{"formula": "CsLaNiBr₆", "sg": "P312", "xc": "HSE06", "calculated least direct gap [eV]": 4.10}
{"formula": "SbAs₃", "sg": "Pmmn", "xc": "r²SCAN", "interband ε2 (0.5 eV)": 72, "interband ε2 (0.75 eV)": 51, "interband ε2 (1 eV)": 37, "interband ε2 (1.25 eV)": 34, "interband ε2 (1.5 eV)": 28, "interband ε2 (2 eV)": 22}
{"formula": "PuZn₃As₃", "sg": "R3̄", "xc": "r²SCAN", "sizes of spin moments (with spin-orbit coupling, Pu) [μB]": 4.69}
{"formula": "Dy₆Zn₂₃", "sg": "Fm3̄m", "xc": "r²SCAN", "interband ε2 (0.5 eV)": 53, "interband ε2 (0.75 eV)": 46, "interband ε2 (1 eV)": 43, "interband ε2 (1.25 eV)": 43, "interband ε2 (1.5 eV)": 39, "interband ε2 (2 eV)": 25}